Calculated properties

LaCo2Sb2 in Fmmm by SevenNet-0 (machine-learned potential) -> unit-cell volume (Z = 4) 411.0 Å³
K5BiMoO4 in P21 by r²SCAN -> cell volume V 1165 Å³, number of formula units Z 4
copper aluminum ditelluride in Pna21 by r2SCAN+rVV10 -> conventional cell volume 432.6 Å³, number of formula units Z 4
CsKLa2O4 in P-6m2 by r²SCAN -> volume of the conventional unit cell 159.1 Å³, number of formula units Z 1
Au2Al in Fmmm by GAM -> unit cell volume (12 atoms) 204.6 Å³
BaCaYBiO6 in F-43m by MACE-MPA-0 (machine-learned potential) -> unit-cell volume (Z = 4) 643.1 Å³, volume per atom 16.08 Å³
Pt2NiAgAl6 in P3m1 by GGA-PBEsol -> volume of the unit cell (10 atoms) 156.1 Å³
Cs3NbO2S2 in Imm2 by PBEsol+U -> cell volume V (16 atoms) 548.1 Å³
Ag2SbTe5 in P-1 by r2SCAN+rVV10 -> volume of the conventional unit cell (Z = 1) 231.0 Å³
MgRh in C2/m by r²SCAN -> unit cell volume (8 atoms) 121.8 Å³, volume per atom 15.23 Å³
LiPtAl2 in Fm-3m by r²SCAN -> cell volume V 222.6 Å³, number of atoms in the cell 16
thallium bismuth sulfide in R-3m by vdW-DF-cx -> cell volume V (hexagonal axes) 317.8 Å³, number of atoms in the cell 12
InAl2Sb3 in P1 by r²SCAN -> cell volume (Z = 2) 375.0 Å³
rhodochrosite (manganese carbonate) by r2SCAN+U -> unit-cell volume (hexagonal axes, Z = 6) 310.2 Å³
ScRh3 in Pm-3m by MACE-MPA-0 (a learned potential that was trained on PBE), at its own relaxed structure and not DFT's -> unit cell volume (Z = 1) 61.12 Å³, volume per atom 15.28 Å³
BiSbSe3 in Cc by GGA-PBEsol -> unit cell volume (Z = 4) 538.2 Å³, volume per atom 26.91 Å³
MgCd2Y3Au2Ag in Ama2 by r2SCAN+rVV10 -> volume of the conventional unit cell (Z = 4) 804.1 Å³
theta-dinickel silicide by r²SCAN -> volume of the conventional unit cell 63.91 Å³, number of formula units Z 2, volume per atom 10.65 Å³
BeZnO2 in I-42d by HSE -> cell volume 144.6 Å³, number of atoms in the cell 16, volume per atom 9.035 Å³
alpha-tungsten diphosphide by r²SCAN -> volume of the unit cell (12 atoms) 176.4 Å³
LaIrSi2 in Cmcm by r²SCAN -> cell volume V 311.4 Å³, number of formula units Z 4, volume per atom 19.46 Å³
Sr2TiSnO6 in I4/m by WC -> volume of the conventional unit cell (Z = 2) 253.4 Å³
MgCu2Be3 in P6/mmm by r²SCAN -> volume of the unit cell 67.92 Å³, number of atoms in the cell 6, volume per atom 11.32 Å³
V4CrRh in P2/m by PET-OMat-S (machine-learned potential) -> volume of the conventional unit cell 78.85 Å³, number of atoms in the cell 6